LiAm3TaO6 (space group R-3c, No. 167)
functional: DFT-r2SCAN
energy offset ΔE to the next same-spin valence band: 0.04 eV

La2NiPtO6 (space group P21/c)
functional: r2SCAN+U
energy offset ΔE to the next same-spin valence band: 0.00 eV

Ba3InRu2O9 (space group P63/mmc)
functional: DFT-r2SCAN
energy offset ΔE to the next same-spin valence band: 0.21 eV

PbCuMn2Cl8 (space group Cmmm, No. 65)
functional: r2SCAN+U+rVV10
energy offset ΔE to the next same-spin valence band: 0.00 eV